Simulation summary

Crystal, Method, Remark, Result
amorphous Ge–Se (6 at.% Ge and 94 at.% Se), r2SCAN with HSE06's shift, "a learned potential made the glass; this method failed a lab check: Tauc gap, between like materials", calculated Tauc-plot optical bandgap 1.505 eV
amorphous InWGeSiOx (In:W:Ge:Si = 65:18:11:6), r2SCAN with HSE06's shift, a learned potential made the glass, calculated Tauc-plot optical bandgap 3.36 eV; n(633 nm) 1.993
"amorphous Ge–Te–Se (25 at.% Ge, 35 at.% Te and 40 at.% Se)", r2SCAN with HSE06's shift, "a learned potential made the glass; this method failed a lab check: Tauc gap, between like materials", calculated Tauc-plot optical bandgap 1.05 eV
amorphous SnAlInOx (Sn:Al:In = 69:19:12), r2SCAN with HSE06's shift, a learned potential made the glass, calculated Tauc-plot optical bandgap 2.488 eV; n(633 nm) 2.020